Crystal	Space group	Theory	μ$_{orb}$ of Pt (spins ∥ c) [μB]	m$_{orb}$(O) for M ∥ [1 −1 0] [μB]
Rb$_2$PtO$_2$	I4/mmm	r2SCAN + SOC	0.078	0.017